DFT results

HSE06+D3 predicts that LiC5O4N2H3·H2O (P1, No. 1) has a conventional cell volume of 170.8 Å³, a number of atoms in the cell of 18 and a volume per atom of 9.490 Å³.
r²SCAN gives TiMnN2 (I-42d, No. 122) a conventional cell volume of 191.7 Å³ and a number of formula units Z of 4.
LDA predicts that LaScSi2 (Amm2, No. 38) has a conventional cell volume of 170.5 Å³, a number of formula units Z of 2 and a volume per atom of 21.31 Å³.
r2SCAN+rVV10 predicts that Cr2BaTe4 (P-1, No. 2) has a conventional cell volume of 449.7 Å³ and a number of formula units Z of 2.